DFT (r2SCAN) predicts that V3WMn2 [P4/mmm] has a Vzz(W) of 16.0 ×10²¹ V/m², an EFG asymmetry parameter η at the W site of 0.00, a Vzz(Mn) of -1.56 ×10²¹ V/m², an EFG asymmetry parameter η at the Mn site of 0.00, a magnitude of CQ(Mn) of 12.4 MHz and a highest NQR transition frequency for Mn of 3.73 MHz.

hybrid DFT (HSE06) predicts that Cs5PtO2Se [P4/mmm] has a max abs(m) in Pt atomic spheres of 0.42 μ_B and a max abs(m) in O atomic spheres of 0.20 μ_B.

r²SCAN+rVV10 predicts that Cs3TlIn2Br6 [C2/m] has a convex hull distance ΔE_hull of 77 meV per atom, a cohesion energy of 2.94 eV atom⁻¹, a D_calc of 4.43 g cm⁻³ and an energy of formation including the spin-orbit interaction of -1.352 eV atom⁻¹.

DFT (r2SCAN) gives Li3CeNp2S6 [C2/m] a net spin moment of 0.75 μ_B/atom.

DFT (r2SCAN) predicts that TiTa5Ir2 [P-4m2] has a minimum Ti–Ta interatomic distance of 2.54 angstrom, a shortest Ta–Ta bond length of 2.56 angstrom and a minimum Ta–Ir interatomic distance of 2.84 angstrom.

DFT (PBEsol) gives Sr2CoZnO2Se2 [P3m1] (remark: not the ground state; doubtful: the cells may be in different spin or electronic states, so their differences needn't come from the stated change; without LO-TO splitting) an ω_max(Γ) of 619 1/cm.

r²SCAN+rVV10 predicts that P63/mmc Ti(0001) on R-3m GeSb2Te4(0001) has a d_min (film–substrate) of 2.56 angstrom.

DFT (r2SCAN) predicts that YSc2Zr2N5 [C2/m] has a V/N of 12.3 Å³ per atom.

r²SCAN with HSE06 band edges predicts that the interface between crystalline Mo3WC4 and a-Al2O3, with 2 O/nm² at the interface (remark: a learned potential made the glass; doubtful) has a p-type Schottky barrier of 3.189 eV.

DFT (r2SCAN) predicts that La2Au2In [P4/mbm] has a bulk elastic modulus of 72 GPa.

r²SCAN+rVV10 predicts that Er2RhSi3 [Fddd] has a D_calc of 7.77 g cm⁻³, a formation energy with respect to competing phases of 14 meV per atom and a DOS at EF of 0.24 per eV per atom.

DFT (r2SCAN) gives Ti4MoSe4 [I4/m] a bulk resistivity times mean free path along the axis where the product is largest of 29.6 ×10⁻¹⁶ Ω m².

DFT (r2SCAN) predicts that TiV4W2 [P1] has a net spin moment of 0.00 μ_B/atom.

hybrid DFT (HSE06) gives a S-on-Ge antisite defect (S_Ge) in GeSeS [P21/c] (remark: further charges may be stable) a trap level Et − Ev (2+/0) of 0.93 eV and a trap depth Ec − Et (2+/0) of 1.68 eV.

HSE06 + spin-orbit coupling gives Y3Ag3SnS8 [R-3m] a Seebeck coefficient Sa of the undoped material at 600 K of -350 uV/K, a Seebeck coefficient Sa of the undoped material at 900 K of -249 uV/K, a Seebeck coefficient Sc of the undoped material at 600 K of 815 uV/K and a Seebeck coefficient Sc of the undoped material at 900 K of 655 uV/K.

r²SCAN+rVV10 predicts that Ca2BN [C2/m] (remark: metallic, and in good metals electrons carry most of the heat) has a B/G ratio of 1.68, a longitudinal wave speed cL of 6.01 km/s, a shear wave velocity of 3.47 km/s, a Debye sound velocity vD of 3.85 km/s, a Debye characteristic temperature of 425 K and an amorphous limit of the lattice thermal conductivity of 0.99 W/(m·K).